Computed values

MnZnSnSe4 (space group Imma), neutral Se interstitial, 28-atom cell, from the pure elements / hybrid DFT (HSE06) (remark: doubtful: it includes the strain energy of another functional's geometry) / ΔE<sub>f</sub>: 2.0 eV
rock salt MgSe, neutral magnesium vacancy, Mg-rich / DFT (r2SCAN) / ΔE<sub>f</sub>: 4.9 eV
ordered In<sub>0.25</sub>Ga<sub>0.75</sub>P<sub>0.75</sub>As<sub>0.25</sub> (space group Pm), neutral gallium vacancy (site 3 of 3), 32-site supercell, all Δμ = 0 relative to the elemental phases / DFT (r2SCAN) / ΔE<sub>f</sub>: 4.4 eV
alpha-ZnSO<sub>4</sub>, neutral zinc vacancy, Zn-rich / DFT (r2SCAN) / ΔE<sub>f</sub>: 6.9 eV
ScSeS (space group C2/m), neutral scandium vacancy, 36-site supercell, all Δμ = 0 relative to the elemental phases / DFT (PBEsol) / ΔE<sub>f</sub>: 5.9 eV
Cu<sub>2</sub>GeSTe<sub>2</sub> (space group Cm), neutral copper-on-germanium antisite, 30-site supercell, all Δμ = 0 relative to the elemental phases / hybrid DFT (HSE06) (remark: doubtful: it includes the strain energy of another functional's geometry) / ΔE<sub>f</sub>: 0.7 eV
Sn<sub>5</sub>Ge<sub>3</sub>Si<sub>4</sub> (space group P1), neutral germanium vacancy (next to 1 Ge, 2 Si and 1 Sn), 24-site supercell, all Δμ = 0 relative to the elemental phases / PET-OMAD-S (machine-learned potential) / ΔE<sub>f</sub>: 1.3 eV
Mn₂FeInN (space group P4/mmm), neutral missing manganese atom, vs. pure elements, 30 atoms/cell / DFT (r2SCAN) / ΔE<sub>f</sub>: 0.3 eV
La<sub>2</sub>AsSe (space group I4<sub>1</sub>/amd), neutral selenium vacancy, 32-site supercell, all Δμ = 0 relative to the elemental phases / DFT (PBEsol) / ΔE<sub>f</sub>: 4.8 eV
Bi<sub>2</sub>Cr<sub>3</sub>O<sub>8</sub> (space group P6<sub>3</sub>mc), neutral oxygen vacancy, 6c position, (x, y, z) = (0.49, 0.51, 0.59), oxygen-rich environment / r2SCAN+U / ΔE<sub>f</sub>: 2.5 eV
TaMo7 (space group P4/mmm), neutral Mo vacancy (site 3 of 4), 32-atom cell, Ta-rich / hybrid DFT (HSE06) (remark: doubtful: it includes the strain energy of another functional's geometry) / ΔE<sub>f</sub>: 4.3 eV
Hf<sub>3</sub>Co<sub>3</sub>Ga (space group Cmcm), neutral cobalt vacancy (9-fold site), 42-site supercell, all Δμ = 0 relative to the elemental phases / MACE-MPA-0 (machine-learned potential) / ΔE<sub>f</sub>: 1.9 eV